orthorhombic ZrCuBiS4 in Imma, #74 by HSE06 + spin-orbit coupling -> thermoelectric power of the undoped crystal at 600 K -75 μV/K, thermoelectric power of the undoped crystal at 900 K -68 μV/K
tetragonal MgCu2SiSe4 in I-42m, #121 by r²SCAN + spin-orbit coupling -> undoped a-axis Seebeck coefficient at 900 K -458 μV/K, intrinsic S_cc(900 K) -519 μV/K
orthorhombic PbBa in Cmcm, #63 by r²SCAN + spin-orbit coupling (remark: The undoped crystal's own electrons and holes change the coefficient by 10 μV/K or more up to 10²¹ per cm³ at 300 K, up to 10²¹ at 600 K and up to 10²¹ at 900 K, and the second set's often at heavier doping and lower temperature too. Those values, of which some even have their sign reversed, hang on the overlap, and on giving electrons and holes the same relaxation time. r2SCAN can close a real gap. HSE06 gives these bands no gap) -> thermoelectric power of the undoped crystal at room temperature -8 μV/K, thermoelectric power of the undoped crystal at 600 K -15 μV/K, thermoelectric power of the undoped crystal at 900 K -23 μV/K
BiCdS2Br in C2/m by r²SCAN + spin-orbit coupling -> thermoelectric power of the undoped crystal at 900 K -167 μV/K
tetragonal VCuAg2Te4 in P-42m, #111 by r²SCAN + spin-orbit coupling (remark: The undoped crystal's own electrons and holes change the coefficient by 10 μV/K or more up to 10¹⁸ per cm³ at 600 K and up to 10¹⁹ at 900 K, and the second set's often at heavier doping and lower temperature too. Those values hang on the gap, and on giving electrons and holes the same relaxation time. r2SCAN usually makes a gap too narrow) -> thermoelectric power of the undoped crystal at room temperature 652 μV/K, thermoelectric power of the undoped crystal at 600 K 378 μV/K, thermoelectric power of the undoped crystal at 900 K 282 μV/K
monoclinic Pt2BaP3 in P2_1/c, #14 by r²SCAN + spin-orbit coupling (remark: The undoped crystal's own electrons and holes change the coefficient by 10 μV/K or more up to 10¹⁸ per cm³ at 300 K, up to 10²⁰ at 600 K and up to 10²⁰ at 900 K, and the second set's often at heavier doping and lower temperature too. Those values hang on the gap, and on giving electrons and holes the same relaxation time. r2SCAN usually makes a gap too narrow. HSE06 gives these bands a gap of 0.46 eV) -> thermoelectric power of the undoped crystal at room temperature 61 μV/K, thermoelectric power of the undoped crystal at 600 K 33 μV/K, thermoelectric power of the undoped crystal at 900 K 11 μV/K
rhombohedral Cd4NaP3 in R-3m, #166 by r²SCAN + spin-orbit coupling (remark: The undoped crystal's own electrons and holes change the coefficient by 10 μV/K or more up to 10¹⁸ per cm³ at 600 K and up to 10¹⁹ at 900 K, and the second set's often at heavier doping and lower temperature too. Those values, of which some even have their sign reversed, hang on the gap, and on giving electrons and holes the same relaxation time. r2SCAN usually makes a gap too narrow. HSE06 gives these bands a gap of 0.65 eV) -> undoped a-axis Seebeck coefficient at room temperature -481 μV/K, undoped a-axis Seebeck coefficient at 600 K -243 μV/K, undoped a-axis Seebeck coefficient at 900 K -185 μV/K, intrinsic S_cc(300 K) -491 μV/K, intrinsic S_cc(600 K) -224 μV/K, intrinsic S_cc(900 K) -122 μV/K
AgInTe2 in Pna21 by r²SCAN + spin-orbit coupling (remark: The undoped crystal's own electrons and holes change the coefficient by 10 μV/K or more up to 10¹⁸ per cm³ at 600 K and up to 10¹⁹ at 900 K, and the second set's often at heavier doping and lower temperature too. Those values, of which some even have their sign reversed, hang on the gap, and on giving electrons and holes the same relaxation time. r2SCAN usually makes a gap too narrow. HSE06 gives these bands a gap of 0.85 eV) -> thermoelectric power of the undoped crystal at room temperature -629 μV/K, thermoelectric power of the undoped crystal at 600 K -325 μV/K, thermoelectric power of the undoped crystal at 900 K -217 μV/K